r2SCAN predicts that the zirconium gold boride Zr5Au3B (P6_3/mcm, #193) has an Im ε_inter at ħω = 3 eV of 11 and an Im ε_inter at ħω = 5 eV of 10.
r2SCAN gives the calcium zinc silicide CaZn2Si2 (I4/mmm, #139) an absolute value of the nuclear quadrupole coupling constant of zinc of 7.77 MHz, a highest-frequency Zn NQR line of 2.33 MHz, an electric field gradient (EFG) Vzz at silicon nuclei of 1.45 ×10²¹ V/m² and an electric field gradient asymmetry η at the silicon nucleus of 0.00.
r2SCAN gives the Mn-Pt-Pd compound Mn2PtPd (P4/mmm, #123) (remark: not the ground state) a lowest optical-branch frequency at the BZ center (negative for an imaginary mode) of 121.0 cm⁻¹.
r2SCAN predicts that the Mo-Ni-Au compound MoNi2Au (P4/mmm, #123) has an absolute value of the nuclear quadrupole coupling constant of nickel of 1.43 MHz and a highest-frequency Ni NQR line of 0.717 MHz.
r2SCAN with HSE06 band edges predicts that interstitial H in SrTeO4 (Pbcn, #60) has a spectral width of the emission at T = 300 K (h⁺ capture, initial q = -1) of 0.72 eV.
r2SCAN predicts that the Y-Pt-Al compound Y2Pt9Al16 (Immm, #71) has a Fermi-level density of states g(EF) in the presence of SOC of 0.25 per eV per atom and an E_coh (SOC) of 5.20 eV/atom.
r2SCAN gives the barium copper gallium sulfide Ba2CuGaS4 (P2_1/m, #11) (remark: without LO-TO splitting) a top zone-centre optical mode of 377 cm⁻¹.
r2SCAN with HSE06 band edges gives a crystalline Cr gate electrode on a-HfO2, with 2 interfacial O atoms per nm² (remark: a learned potential made the glass; doubtful) a p-type barrier height of 3.793 eV.
r2SCAN gives Mg2VRh5B2 (P4/mbm) a Bader volume averaged over Mg sites of 5.3 Å³, a Bader volume averaged over V sites of 9.6 Å³, a Bader volume averaged over Rh sites of 18.4 Å³ and a Bader volume averaged over B sites of 7.4 Å³.
LDA (VWN) gives the Li-Zr-Rh-Sn compound LiZrRhSn (F-43m, #216) an effective mass of electrons of 2.89 m₀.
r2SCAN+DMFT at 600 K, paramagnetic gives the magnesium manganese fluoride MgMn2F6 (P4_2/mnm, #136) (double counting: following, bands: r2scan, kelvin: 600) an Eg (DMFT, paramagnetic) of 6.2 eV, a max. long-lived local moment mz (DMFT, PM phase) of 4.93 μ_B and a largest equal-time local moment along one axis in DMFT of 4.93 μ_B.
r2SCAN+rVV10 gives the sodium lanthanum selenide NaLa4Se5 (I4/m, #87) a 5d orbital population per La atom (occupied states) of 2.1, a 4f orbital population per La atom (occupied states) of 0.2, a band center ε_4f − EF of occupied La states of -2.71 eV, a 4p orbital population per Se atom (occupied states) of 4.6 and a band center ε_4p − EF of occupied Se states of -4.13 eV.